[PBE0] alpha-quartz SiO2 in P3221, C on O's site next to Mg on Si's site: E_b for (C_O-Mg_Si)^- from C_O^0 + Mg_Si^- (isolated defects minus complex) = 1.99 eV, E_b for (C_O-Mg_Si)^2- from C_O^0 + Mg_Si^2- (isolated defects minus complex) = -0.59 eV
[r2SCAN] VPt6Ga in P4/mmm: max. atomic-sphere spin moment m_s = 1.37 μ_B
[r2SCANh] Cu2 Ge1 Hg1 S3 Se1 in Cm: net spin moment = 0.00 Bohr magnetons per atom
[r2SCAN] titanium zinc boride Ti2ZnB2 in Cmmm: average volume of titanium atoms by Bader partitioning = 9.5 Å³, average volume of zinc atoms by Bader partitioning = 16.6 Å³, average volume of boron atoms by Bader partitioning = 10.0 Å³